First-principles data

We ran r2SCAN on Sr15Ni3N2 [P-3m1] and found that its unit cell volume (20 atoms) is 789.8 Å³ and its volume per atom is 39.49 Å³.